Computed values

Q: What does r²SCAN + spin-orbit coupling give for electrons in SbN2F5 in Immm?
A: The 300 K Seebeck coefficient when doped to 1e+18 carriers per cubic centimeter is -539 uV/K, the 300 K Seebeck coefficient when doped to 1e+19 carriers per cubic centimeter is -342 uV/K, the 300 K Seebeck coefficient when doped to 1e+20 carriers per cubic centimeter is -160 uV/K and the 300 K Seebeck coefficient when doped to 1e+21 carriers per cubic centimeter is -50 uV/K.

Q: What does r²SCAN + spin-orbit coupling give for holes in NaLiSi2O5·2H2O in C2/c?
A: The 300 K Seebeck coefficient when doped to 1e+18 carriers per cubic centimeter is 717 uV/K, the 300 K Seebeck coefficient when doped to 1e+19 carriers per cubic centimeter is 519 uV/K, the 300 K Seebeck coefficient when doped to 1e+20 carriers per cubic centimeter is 326 uV/K and the 300 K Seebeck coefficient when doped to 1e+21 carriers per cubic centimeter is 157 uV/K.